Simulation summary

r²SCAN+rVV10 predicts that P4/mmm TiAl(110) on P4mm BaTiO3(100) has a shortest distance across of 1.95 Å and an interface dipole of -0.15 eV. r2SCAN gives half-Heusler NiHoSb a largest longitudinal e of 0.39 C/m², a largest longitudinal d of 3.5 pC/N, a largest shear d of 6.1 pC/N, a size of hydrostatic d of 0.0 pC/N, a largest longitudinal g of 20.0 mV m/N and a largest thickness coupling k2 of 0.5 %.